DFT results

Calculations on C13H13CuN3O3 (P21) with r2SCAN+rVV10 yield a magnetisation μ0M of 0.036 T. Calculations on MnSb4O6Cl2 (P2_12_12_1) with r2SCAN+U yield a magnetisation μ0M of 0.12 T. With DFT-r2SCAN, we obtain for Ga3Pt12Mo (P4/mmm) a magnetisation μ0M of 0.035 T and a spin polarisation P(EF) of 6 %. With DFT-r2SCAN, we obtain for ZrMnRh2 (P4/mmm) a magnetisation μ0M of 0.87 T and a spin polarisation P(EF) of -52 %. With DFT-r2SCAN, we obtain for CuPd8 (I4/mmm) a magnetisation μ0M of 0.038 T and a spin polarisation P(EF) of -1 %. Calculations on V5S6 (P-31c) with DFT-r2SCAN yield a magnetisation μ0M of 0.13 T and a spin polarisation P(EF) of 76 %. Calculations on OsPb2KO6 (P2_1/c) with DFT-r2SCAN yield a magnetisation μ0M of 0.075 T and a spin polarisation P(EF) of 100 %. With DFT-r2SCAN, we obtain for RhRb2Cl2F4 (I4/mmm) a magnetisation μ0M of 0.062 T. With DFT-r2SCAN, we obtain for Al2Hf2Sc (P4/mbm) a magnetisation μ0M of 0.053 T and a spin polarisation P(EF) of 6 %. Calculations on TiCr3Cu2Se8 (R-3m) with DFT-r2SCAN yield a magnetisation μ0M of 0.34 T and a spin polarisation P(EF) of 54 %. Calculations on CeIr3Si2 (Imma) with DFT-r2SCAN yield a magnetisation μ0M of 0.097 T and a spin polarisation P(EF) of 66 %. Calculations on Am8Sb3O8 (C2/m) with DFT-r2SCAN yield a magnetisation μ0M of 1.46 T and a spin polarisation P(EF) of 92 %. Calculations on Cu5Pt4Co (P-1) with DFT-r2SCAN yield a magnetisation μ0M of 0.25 T and a spin polarisation P(EF) of -29 %. Calculations on Ba6AuN3 (P21/m) with r2SCAN+rVV10 yield a magnetisation μ0M of 0.016 T and a spin polarisation P(EF) of -12 %.